Simulation summary

Calculations on B2BaF10Sr [Imm2] with HSE yield a cell volume V of 375.4 Å³ and a number of atoms in the cell of 28.
With r²SCAN, we obtain for HfZrN2 [P4/mmm] a cell volume V of 47.29 Å³ and a number of formula units Z of 1.